Calculated properties

C₄H₇BrINTe₂ (Cc), under an applied pressure of 3 GPa
functional: r²SCAN
volume: 14.0 Å³/atom

Na2PuSbSe4 (P2/m)
functional: r2SCAN+rVV10
other spins edge below the valence band top: 0.48 eV
other spins edge above the conduction band bottom: 0.16 eV

Mo₃V₆Nb (P2₁/m)
functional: r²SCAN
plasma frequency: 4.51 eV
rms Fermi velocity: 3.42 ×10⁵ m/s
resistivity times mean free path: 9.40 ×10⁻¹⁶ Ω m²
lowest plasma frequency: 4.20 eV
highest plasma frequency: 4.71 eV
resistivity times mean free path along best axis: 8.67 ×10⁻¹⁶ Ω m²

NbSb₂ (I4/mcm)
functional: r²SCAN
colour CIELAB (L*): 76
colour CIELAB (a*): -1
colour CIELAB (b*): 2
colour CIELAB (C*): 2

VLi₅Si₂O₈ (P2₁), temperature: 300
functional: r2SCAN+U
remark: without scattering by spins
lattice thermal conductivity in its best direction at 300 K by the Boltzmann equation in r2SCAN+U: 5.78 W/(m K)
mean lattice thermal conductivity with one isotope of each element at 300 K by the Boltzmann equation in r2SCAN+U: 5.28 W/(m K)
lattice thermal conductivity along a at 300 K by the Boltzmann equation in r2SCAN+U: 5.23 W/(m K)
lattice thermal conductivity along b at 300 K by the Boltzmann equation in r2SCAN+U: 5.78 W/(m K)
lattice thermal conductivity along c at 300 K by the Boltzmann equation in r2SCAN+U: 4.92 W/(m K)

GeAt₂ (P-3m1)
functional: HSE
calculated least direct gap: 1.78 eV
calculated band gap with spin-orbit coupling: 1.09 eV
calculated least direct gap with spin-orbit coupling: 1.09 eV

AgCaAs (P-62m), electrons in the conduction band
functional: HSE06+SOC
Seebeck coefficient at 900 K (doping 1e+18 per cm³): 8 μV/K
Seebeck coefficient at 900 K (doping 1e+19 per cm³): -54 μV/K
Seebeck coefficient at 900 K (doping 1e+20 per cm³): -66 μV/K

Sc2Pt2In (Immm)
functional: r²SCAN
field gradient Vzz (Sc): -1.05 ×10²¹ V/m²
field gradient's asymmetry (Sc): 0.52
quadrupole coupling size (Sc): 5.59 MHz
highest NQR line (Sc): 1.16 MHz
field gradient Vzz (In): 22.7 ×10²¹ V/m²
field gradient's asymmetry (In): 0.45

Ti₂HgO₅ (Cmcm)
functional: HSE
formation energy: -2.38 eV/atom

Na8BeAl4Si7O24Cl2 (P-4)
functional: r²SCAN
calculated band gap: 4.83 eV

Nb₂Mg₃O₈ (C2/m)
functional: r²SCAN
mean Bader charge (Mg): 1.77 e
mean Bader charge (Nb): 2.73 e
mean Bader charge (O): -1.34 e

LiNaSiB₃ (P6₃mc)
functional: HSE
calculated least direct gap: 2.01 eV

Mo₃W₂ (R-3m)
functional: r²SCAN
volume: 15.7 Å³/atom

In₂Au₂Te₃S (C2)
functional: AK13
mean electron effective mass: 0.15 m_e

Fe₃Zr₂Ge (P6₃/mmc), Ge 3d photoelectron line, reference: germanium, in space group 227
functional: r²SCAN
binding energy from the Fermi level: 28.49 eV
binding energy shift: -0.87 eV
initial state part of the shift: -0.62 eV
screening part of the shift: -0.25 eV

MgCa₅Te₆ (C2/m)
functional: r2SCAN+rVV10
energy above hull: 21 meV/atom
cohesive energy: 4.08 eV/atom
density: 4.42 g/cm³
formation energy with spin-orbit coupling: -1.747 eV/atom

CuC3NH4I (P-1), S on N's site, in equilibrium with the phases into which the crystal would decompose
functional: r2SCAN+rVV10 with HSE06 band edges
formation energy with Fermi level at valence band top (charge -1): 3.11 eV

Y3Mg2Pt3In (Amm2)
functional: r²SCAN
mean Bader charge (Y): 1.70 e
mean Bader charge (Mg): 1.47 e
mean Bader charge (Pt): -2.64 e
mean Bader charge (In): -0.13 e

Bi₂CuPd₉ (P4/mmm)
functional: r²SCAN
states at the Fermi level per eV per atom of its element (Pd 4d): 0.71
states at the Fermi level per eV per atom of its element (Cu 3d): 0.25
states at the Fermi level per eV per atom of its element (Bi 6s): 0.052
states at the Fermi level per eV per atom of its element (Bi 6p): 0.25

Zn₆MgY₅ (Immm)
functional: r²SCAN
mean interband ε2 from 800 to 2500 nm: 29

Fe4Rh5In (P4/mmm)
functional: r²SCAN
states at the Fermi level: 0.53 per eV per atom

Ag₆Pd₆Sr (Immm)
functional: r²SCAN
colour CIELAB (L*): 78
colour CIELAB (a*): 2
colour CIELAB (b*): 5
colour CIELAB (C*): 5

K₃As₂Te₄ (C2/c)
functional: r2SCAN+rVV10
nearest neighbours (As–As): 2.53 Å
nearest neighbours (As–Te): 2.56 Å
nearest neighbours (K–Te): 3.52 Å

Al₄NiCo₂ (R-3m)
functional: HSE
volume: 12.6 Å³/atom